Calculated properties

formula  space group  method  result
AlHfRh2  I4/mmm  DFT-r2SCAN  bare Drude plasma energy 4.82 eV; lowest unscreened intraband plasma energy over electric-field directions 2.03 eV; first (lowest) plasmon energy 17.25 eV; solar absorptance of an opaque sample 45 %; visible light transmittance of a 10 nm film 27 %; bandwidth of hyperbolic dispersion 0.71 eV
Au6MgPd2  P42/mnm  DFT-r2SCAN  bare Drude plasma energy 5.90 eV; lowest unscreened intraband plasma energy over electric-field directions 5.68 eV; plasmonic FOM (−Re ε/Im ε) at 633 nm 0.64; solar absorptance of an opaque sample 30 %; visible light transmittance of a 10 nm film 36 %; bandwidth of hyperbolic dispersion 0.00 eV
CrIn5Y  P4/mmm  DFT-r2SCAN  bare Drude plasma energy 5.15 eV; lowest unscreened intraband plasma energy over electric-field directions 5.04 eV; first (lowest) plasmon energy 12.31 eV; plasmonic FOM (−Re ε/Im ε) at 633 nm 0.25; solar absorptance of an opaque sample 36 %; visible light transmittance of a 10 nm film 18 %
RuTe2Ti6  P-62m  DFT-r2SCAN  bare Drude plasma energy 3.16 eV; lowest unscreened intraband plasma energy over electric-field directions 1.91 eV; first (lowest) plasmon energy 17.84 eV; plasmonic FOM (−Re ε/Im ε) at 633 nm 0.05; solar absorptance of an opaque sample 42 %; visible light transmittance of a 10 nm film 22 %
La3Zr  I4/mmm  DFT-r2SCAN  bare Drude plasma energy 4.11 eV; first (lowest) plasmon energy 10.36 eV; plasmonic FOM (−Re ε/Im ε) at 633 nm 0.61; solar absorptance of an opaque sample 27 %; visible light transmittance of a 10 nm film 17 %; bandwidth of hyperbolic dispersion 0.00 eV
Ge2LaPdPt  P4/nmm  DFT-r2SCAN  bare Drude plasma energy 4.40 eV; lowest unscreened intraband plasma energy over electric-field directions 2.18 eV; first (lowest) plasmon energy 13.09 eV; plasmonic FOM (−Re ε/Im ε) at 633 nm 0.29; solar absorptance of an opaque sample 42 %; visible light transmittance of a 10 nm film 39 %
O6ScSr2Te  R-3  DFT-r2SCAN  bare Drude plasma energy 2.36 eV; first (lowest) plasmon energy 1.11 eV; onset of interband transitions 2.88 eV; width of the transparency window above the plasmon 1.77 eV; solar absorptance of an opaque sample 79 %; visible light transmittance of a 10 nm film 97 %
PbPtRb  C2/m  DFT-r2SCAN  bare Drude plasma energy 3.35 eV; lowest unscreened intraband plasma energy over electric-field directions 1.09 eV; first (lowest) plasmon energy 8.24 eV; plasmonic FOM (−Re ε/Im ε) at 633 nm 0.05; solar absorptance of an opaque sample 52 %
Cu3Ga  I4/mmm  DFT-r2SCAN  bare Drude plasma energy 9.22 eV; plasmonic FOM (−Re ε/Im ε) at 633 nm 1.8; solar absorptance of an opaque sample 20 %; visible light transmittance of a 10 nm film 42 %; ⟨ε2^inter⟩ (800–2500 nm) 6.0
Sr2Ag3In4Ga  P-4m2  DFT-r2SCAN  bare Drude plasma energy 5.19 eV; lowest unscreened intraband plasma energy over electric-field directions 4.06 eV; first (lowest) plasmon energy 10.73 eV; plasmonic FOM (−Re ε/Im ε) at 633 nm 0.92; solar absorptance of an opaque sample 32 %; visible light transmittance of a 10 nm film 35 %
AsBiC2Sc4  P-6m2  DFT-r2SCAN  bare Drude plasma energy 4.53 eV; lowest unscreened intraband plasma energy over electric-field directions 0.17 eV; first (lowest) plasmon energy 13.55 eV; solar absorptance of an opaque sample 48 %; visible light transmittance of a 10 nm film 29 %; bandwidth of hyperbolic dispersion 0.49 eV
AlRh2Zr2  Immm  DFT-r2SCAN  bare Drude plasma energy 4.34 eV; lowest unscreened intraband plasma energy over electric-field directions 3.15 eV; first (lowest) plasmon energy 13.98 eV; plasmonic FOM (−Re ε/Im ε) at 633 nm 0.03; solar absorptance of an opaque sample 43 %; visible light transmittance of a 10 nm film 30 %
Ag3Ca2Mg  P-3m1  DFT-r2SCAN  bare Drude plasma energy 4.83 eV; first (lowest) plasmon energy 7.54 eV; plasmonic FOM (−Re ε/Im ε) at 633 nm 2.8; solar absorptance of an opaque sample 18 %; visible light transmittance of a 10 nm film 52 %; bandwidth of hyperbolic dispersion 0.00 eV
La15Mg4In  P4/mmm  DFT-r2SCAN  bare Drude plasma energy 3.64 eV; lowest unscreened intraband plasma energy over electric-field directions 3.40 eV; first (lowest) plasmon energy 9.65 eV; plasmonic FOM (−Re ε/Im ε) at 633 nm 0.77; solar absorptance of an opaque sample 31 %; visible light transmittance of a 10 nm film 23 %
Rh4GaSb  Cmcm  DFT-r2SCAN  bare Drude plasma energy 3.21 eV; lowest unscreened intraband plasma energy over electric-field directions 2.11 eV; first (lowest) plasmon energy 20.46 eV; plasmonic FOM (−Re ε/Im ε) at 633 nm 0.08; solar absorptance of an opaque sample 38 %; visible light transmittance of a 10 nm film 16 %
Ca2Ga2Rh  C2/m  DFT-r2SCAN  bare Drude plasma energy 3.06 eV; lowest unscreened intraband plasma energy over electric-field directions 1.95 eV; first (lowest) plasmon energy 12.65 eV; plasmonic FOM (−Re ε/Im ε) at 633 nm 0.31; solar absorptance of an opaque sample 41 %; visible light transmittance of a 10 nm film 32 %
As4Cu4O2Y3  I4/mmm  DFT-r2SCAN  bare Drude plasma energy 3.09 eV; lowest unscreened intraband plasma energy over electric-field directions 0.73 eV; first (lowest) plasmon energy 15.25 eV; solar absorptance of an opaque sample 55 %; visible light transmittance of a 10 nm film 28 %; bandwidth of hyperbolic dispersion 0.24 eV
AuZn5Zr6  Immm  DFT-r2SCAN  bare Drude plasma energy 2.33 eV; lowest unscreened intraband plasma energy over electric-field directions 2.11 eV; first (lowest) plasmon energy 14.69 eV; solar absorptance of an opaque sample 45 %; visible light transmittance of a 10 nm film 21 %; bandwidth of hyperbolic dispersion 0.00 eV
Ga3Y2Zn5  Ibam  DFT-r2SCAN  bare Drude plasma energy 5.09 eV; lowest unscreened intraband plasma energy over electric-field directions 4.86 eV; first (lowest) plasmon energy 13.69 eV; plasmonic FOM (−Re ε/Im ε) at 633 nm 0.01; solar absorptance of an opaque sample 40 %; visible light transmittance of a 10 nm film 23 %
Ca2LiPt4Si3  P-4m2  DFT-r2SCAN  bare Drude plasma energy 4.39 eV; lowest unscreened intraband plasma energy over electric-field directions 3.38 eV; first (lowest) plasmon energy 15.60 eV; plasmonic FOM (−Re ε/Im ε) at 633 nm 0.64; solar absorptance of an opaque sample 38 %; visible light transmittance of a 10 nm film 39 %
CaGePtSi2  I4mm  DFT-r2SCAN  bare Drude plasma energy 4.52 eV; lowest unscreened intraband plasma energy over electric-field directions 4.05 eV; first (lowest) plasmon energy 16.44 eV; solar absorptance of an opaque sample 42 %; visible light transmittance of a 10 nm film 31 %; bandwidth of hyperbolic dispersion 0.00 eV
Zr6PdN  P-1  DFT-r2SCAN  bare Drude plasma energy 2.64 eV; lowest unscreened intraband plasma energy over electric-field directions 2.23 eV; first (lowest) plasmon energy 15.26 eV; solar absorptance of an opaque sample 42 %; visible light transmittance of a 10 nm film 22 %; bandwidth of hyperbolic dispersion 0.00 eV
Ge2Pt2Sm  P4/nmm  DFT-r2SCAN  bare Drude plasma energy 4.77 eV; lowest unscreened intraband plasma energy over electric-field directions 3.03 eV; first (lowest) plasmon energy 16.77 eV; plasmonic FOM (−Re ε/Im ε) at 633 nm 0.34; solar absorptance of an opaque sample 42 %; visible light transmittance of a 10 nm film 41 %
GeLiRh2  Fm-3m  DFT-r2SCAN  bare Drude plasma energy 6.31 eV; first (lowest) plasmon energy 21.08 eV; solar absorptance of an opaque sample 42 %; visible light transmittance of a 10 nm film 29 %; ⟨ε2^inter⟩ (800–2500 nm) 13
Nb3FeB7  Cmcm  DFT-r2SCAN  bare Drude plasma energy 3.45 eV; lowest unscreened intraband plasma energy over electric-field directions 3.12 eV; first (lowest) plasmon energy 23.63 eV; plasmonic FOM (−Re ε/Im ε) at 633 nm 0.30; solar absorptance of an opaque sample 36 %; visible light transmittance of a 10 nm film 21 %
Al3Cu2Hf2NiSc  Amm2  DFT-r2SCAN  bare Drude plasma energy 3.33 eV; lowest unscreened intraband plasma energy over electric-field directions 2.84 eV; first (lowest) plasmon energy 15.72 eV; solar absorptance of an opaque sample 44 %; visible light transmittance of a 10 nm film 24 %; bandwidth of hyperbolic dispersion 0.00 eV
Ga2Pd3Pt3  Pmmm  DFT-r2SCAN  bare Drude plasma energy 4.55 eV; lowest unscreened intraband plasma energy over electric-field directions 4.49 eV; first (lowest) plasmon energy 23.20 eV; solar absorptance of an opaque sample 39 %; visible light transmittance of a 10 nm film 13 %; bandwidth of hyperbolic dispersion 0.00 eV
Mg3Pd  P63cm  DFT-r2SCAN  bare Drude plasma energy 5.43 eV; lowest unscreened intraband plasma energy over electric-field directions 5.34 eV; plasmonic FOM (−Re ε/Im ε) at 633 nm 1.2; solar absorptance of an opaque sample 21 %; visible light transmittance of a 10 nm film 34 %; ⟨ε2^inter⟩ (800–2500 nm) 33
Pd3Pt4Rh  I4/mmm  DFT-r2SCAN  bare Drude plasma energy 6.23 eV; lowest unscreened intraband plasma energy over electric-field directions 5.68 eV; plasmonic FOM (−Re ε/Im ε) at 633 nm 1.0; solar absorptance of an opaque sample 20 %; visible light transmittance of a 10 nm film 17 %; bandwidth of hyperbolic dispersion 0.00 eV
CuGa5La6  Cmmm  DFT-r2SCAN  bare Drude plasma energy 2.58 eV; lowest unscreened intraband plasma energy over electric-field directions 2.46 eV; first (lowest) plasmon energy 12.33 eV; plasmonic FOM (−Re ε/Im ε) at 633 nm 0.12; solar absorptance of an opaque sample 39 %; visible light transmittance of a 10 nm film 19 %
MoWZr  Imma  DFT-r2SCAN  bare Drude plasma energy 4.86 eV; lowest unscreened intraband plasma energy over electric-field directions 4.78 eV; first (lowest) plasmon energy 19.96 eV; solar absorptance of an opaque sample 39 %; visible light transmittance of a 10 nm film 11 %; bandwidth of hyperbolic dispersion 0.00 eV
TmHg3  P63/mmc  DFT-r2SCAN  bare Drude plasma energy 5.68 eV; lowest unscreened intraband plasma energy over electric-field directions 5.53 eV; first (lowest) plasmon energy 9.36 eV; plasmonic FOM (−Re ε/Im ε) at 633 nm 1.2; solar absorptance of an opaque sample 26 %; visible light transmittance of a 10 nm film 30 %